First-principles data

With DFT-r2SCAN, we obtain for La6RhZn (space group I4/mmm, #139) a mean atoms-in-molecules (AIM) basin volume for La of 32.1 Å³, a mean atoms-in-molecules (AIM) basin volume for Rh of 31.7 Å³ and a mean atoms-in-molecules (AIM) basin volume for Zn of 26.0 Å³.